DFT results

HfAsSe (space group Immm) by r²SCAN -> Hf 5d orbital occupancy per atom 2.9, As 4s orbital occupancy per atom 1.6, EF-referenced center of mass of the occupied As 4s partial DOS -10.87 eV, As 4p orbital occupancy per atom 3.6, EF-referenced center of mass of the occupied As 4p partial DOS -3.03 eV, Se 4p orbital occupancy per atom 4.5
NbTaCN (space group P6̄m2) by SevenNet-0 (machine-learned potential) -> lowest zone-center optical phonon frequency (negative if imaginary) 64.24 cm^-1
RuMo₃N₄ (space group P3̄m1) by r2SCAN-L -> calculated Eg 0.00 eV
Ga4Sb3As (space group I-42m), holes by HSE06+SOC -> Seebeck coefficient at room temperature and a carrier concentration of 1e+18 cm⁻³ 397 μV/K, Seebeck coefficient at room temperature and a carrier concentration of 1e+19 cm⁻³ 208 μV/K, Seebeck coefficient at room temperature and a carrier concentration of 1e+20 cm⁻³ 73 μV/K